DFT results

We ran r2SCANh on lithium phosphide (Li3P7) (R3m) and found that its conventional cell volume (hexagonal axes) is 624.9 Å³ and its number of atoms in the cell is 30.
When hafnium zirconium tin sulfide (HfZrSnS6) (Cm) is calculated with r2SCAN+rVV10+SOC, the unit-cell volume is 412.9 Å³, the number of formula units Z is 2 and the volume per atom is 22.94 Å³.
We ran r2SCAN+rVV10 on potassium carbide (K2C2) (I4_1/acd) and found that its cell volume V (32 atoms) is 825.6 Å³.
When Sn2Ge2STe2Se (Pm) is calculated with rVV10, the unit-cell volume is 232.6 Å³, the number of atoms in the cell is 8 and the volume per atom is 29.07 Å³.
When vanadium ruthenium cobalt germanide (V2RuCoGe2) (Pmn2_1) is calculated with PBEsol, the volume of the conventional unit cell (12 atoms) is 159.7 Å³.
We ran Vashishta (force field) on wurtzite InP (P6_3mc) and found that its cell volume V is 103.4 Å³ and its number of formula units Z is 2.
We ran r2SCAN+SOC on lanthanum cadmium tin germanide (LaCd2SnGe) (I4mm) and found that its cell volume V (10 atoms) is 250.6 Å³ and its volume per atom is 25.06 Å³.
We ran r2SCAN+rVV10 on Pb15WS48 (P1) and found that its cell volume is 1697 Å³, its number of atoms in the cell is 64 and its volume per atom is 26.51 Å³.
We ran PBEsol on TiNbSi2 (Fm-3m) and found that its conventional cell volume (Z = 4) is 239.6 Å³ and its volume per atom is 14.97 Å³.
We ran PBEsol on aragonite-type SrCO3 and found that its volume of the unit cell is 255.5 Å³ and its number of atoms in the cell is 20.
We ran MACE-MPA-0 (machine-learned potential) on Pb2SnSe2Te (I4mm) and found that its unit cell volume (12 atoms) is 376.1 Å³.
When AgZn2TlS4 (I-42m) is calculated with HSE06, the unit-cell volume (Z = 2) is 362.0 Å³.